Simulation summary

* MnPt2Se6 in C2/m: r2SCAN+rVV10 magnitude of the spin contribution to the manganese magnetic moment in the presence of SOC 3.27 μB
* Rb4PtO4 in I4/m: r2SCAN magnitude of the spin contribution to the platinum magnetic moment in the presence of SOC 0.58 μB, magnitude of the spin contribution to the oxygen magnetic moment in the presence of SOC 0.22 μB, total spin moment (SOC included) 1.76 μB per formula unit
* MnNi4Sb in C2/m: r2SCAN magnitude of the spin contribution to the manganese magnetic moment in the presence of SOC 3.55 μB
* UNF in P4/nmm: r2SCAN magnitude of the spin contribution to the uranium magnetic moment in the presence of SOC 1.53 μB
* Zr3Ti2Sb3 in P63/mcm: r2SCAN magnitude of the spin contribution to the titanium magnetic moment in the presence of SOC 0.45 μB
* Ni4Pt5 in I4/mmm: r2SCAN magnitude of the spin contribution to the nickel magnetic moment in the presence of SOC 1.01 μB, magnitude of the spin contribution to the platinum magnetic moment in the presence of SOC 0.20 μB, total spin moment (SOC included) 4.71 μB per formula unit
* Y6OsO12 in R-3: r2SCAN magnitude of the spin contribution to the osmium magnetic moment in the presence of SOC 0.86 μB
* V2Te3Se in C2/m: r2SCAN+rVV10 magnitude of the spin contribution to the vanadium magnetic moment in the presence of SOC 1.48 μB, total spin moment (SOC included) 2.71 μB per formula unit
* EuNpO4 in R-3m: r2SCAN+U magnitude of the spin contribution to the europium magnetic moment in the presence of SOC 5.99 μB, magnitude of the spin contribution to the neptunium magnetic moment in the presence of SOC 1.71 μB, total spin moment (SOC included) 7.88 μB per formula unit
* V4AuGeN2 in P-6m2: r2SCAN magnitude of the spin contribution to the vanadium magnetic moment in the presence of SOC 0.87 μB, total spin moment (SOC included) 0.18 μB per formula unit
* CaEuCd2Pb2 in P3m1: r2SCAN magnitude of the spin contribution to the europium magnetic moment in the presence of SOC 6.89 μB
* CsTlCo2Cl8 in P-1: r2SCAN+U+rVV10 magnitude of the spin contribution to the cobalt magnetic moment in the presence of SOC 2.84 μB, magnitude of the spin contribution to the chlorine magnetic moment in the presence of SOC 0.17 μB